First-principles data

MgB₁₂C₂ (space group Imma, no. 74), V_C by DFT-HSE06 => (−2/−1) defect level above the top of the valence band 2.23 eV, (−2/−1) defect level below the bottom of the conduction band 0.71 eV
o-HfO₂ (space group Pca2₁, no. 29), F_O-Sr_Hf by DFT-r2SCAN => (−3/−1) defect level above the top of the valence band 4.92 eV
BaMg₃TiN₄ (space group Cm, no. 8), C_N, site 2a at 0.62 0 0.37 by DFT-HSE06 => (0/+1) defect level above the top of the valence band 0.50 eV, (0/+1) defect level below the bottom of the conduction band 2.82 eV, (−1/0) defect level above the top of the valence band 1.21 eV, (−1/0) defect level below the bottom of the conduction band 2.11 eV
ZnMo₂O₇ (space group P2₁, no. 4), Al_Zn by r2SCAN with HSE06 band edges (remark: further charges may be stable) => (0/+1) defect level above the top of the valence band 3.48 eV, (0/+1) defect level below the bottom of the conduction band 1.37 eV
rock-salt SrS (space group Fm3̄m, no. 225), V_Sr by r2SCAN+rVV10 with HSE06 band edges => (−2/−1) defect level above the top of the valence band 1.13 eV, (−2/−1) defect level below the bottom of the conduction band 2.31 eV
MgZn7O8 (space group Cm), interstitial Zn by DFT-HSE06 (remark: further charges may be stable) => (+1/+2) defect level above the top of the valence band 2.64 eV, (+1/+2) defect level below the bottom of the conduction band 0.18 eV, (0/+1) defect level above the top of the valence band 2.77 eV, (0/+1) defect level below the bottom of the conduction band 0.04 eV
zinc-blende Si₀.₅Ge₀.₅, Sb_Si-Fᵢ, an ordered alloy by DFT-HSE06 (remark: Sb_Si–F_i(+2) can rearrange into a lower defect; at or just beyond a band edge in HSE06) => (0/+2) defect level above the top of the valence band -0.04 eV, (0/+2) defect level below the bottom of the conduction band 1.13 eV
ordered Hf₀.₅Zr₀.₅O₂ (space group Pc, no. 7), Al_Hf-Ta_Hf, an ordered alloy by DFT-r2SCAN (remark: the host may rearrange around Al_Hf–Ta_Hf(+2)) => (+1/+2) defect level above the top of the valence band -0.22 eV